First-principles data

Q: What does PBE give for B1 columbium carbide?
A: The unit cell volume is 90.11 Å³ and the number of atoms in the cell is 8.

Q: What does r2SCAN give for ScCo2Ge in Fm-3m?
A: The unit cell volume is 210.4 Å³, the number of atoms in the cell is 16 and the volume per atom is 13.15 Å³.

Task: estimate the LDA result for LiBa$_{4}$B$_{3}$N$_{6}$ in #229.
Answer: unit cell volume 455.3 Å³ and number of formula units Z 2

Q: What does r2SCAN+D3(BJ) give for AuAlS$_{2}$ in #49?
A: The unit cell volume is 176.2 Å³ and the number of atoms in the cell is 8.

Task: estimate the r2SCAN-L result for Ca$_{3}$SnPb$_{2}$Te$_{6}$ in #12.
Answer: unit cell volume 799.4 Å³ and number of atoms in the cell 24

Q: What does r2SCAN give for Ni$_{3}$Cu$_{2}$ in #139?
A: The unit cell volume is 326.1 Å³, the number of formula units Z is 6 and the volume per atom is 10.87 Å³.

Task: estimate the r2SCAN result for TlBaI3 in Pnma.
Answer: unit cell volume 900.0 Å³ and number of atoms in the cell 20

Q: What does MS0 give for HfZrRuCo in #216?
A: The unit cell volume (Z = 4) is 266.1 Å³ and the volume per atom is 16.63 Å³.